Computed values

We ran PBEsol on HfScCu2Si2 in P21/m and found that its conventional cell volume (12 atoms) is 180.7 Å³. When A-type Gd2O3 is calculated with rigid-ion Morse (force field), the conventional cell volume is 74.34 Å³, the number of formula units Z is 1 and the volume per atom is 14.87 Å³. We ran r2SCAN on Mg5Pd8Pt11 in P4/mmm and found that its conventional cell volume is 363.8 Å³ and its number of atoms in the cell is 24. When Ca2SnTe3 in Immm is calculated with r2SCAN, the conventional cell volume is 392.9 Å³ and the number of atoms in the cell is 12. We ran HSE06 on B3N2 in I-43d and found that its conventional cell volume (Z = 8) is 347.2 Å³ and its volume per atom is 8.680 Å³. When OsB2 in P63/mmc is calculated with r2SCAN, the conventional cell volume (Z = 2) is 54.24 Å³. When TlPbI2Br in P4/mmm is calculated with PBEsol, the conventional cell volume is 222.6 Å³ and the number of formula units Z is 1. When Sn2SiGeO8 in Immm is calculated with rigid-ion Morse (force field), the conventional cell volume is 248.6 Å³, the number of formula units Z is 2 and the volume per atom is 10.36 Å³.